First-principles data

4H-BaMnO3 by r²SCAN with spin-orbit coupling, self-consistent -> magnetic anisotropy constant K (r²SCAN, self-consistent) -0.14 MJ/m³, self-consistent r2SCAN magnetic anisotropy energy per magnetic atom -0.057 meV
tetragonal Mn3Fe2Ir2Ga [#115] by r²SCAN with spin-orbit coupling, self-consistent -> magnetic anisotropy constant K (r²SCAN, self-consistent) 8.17 MJ/m³, self-consistent r2SCAN magnetic anisotropy energy per magnetic atom 1.094 meV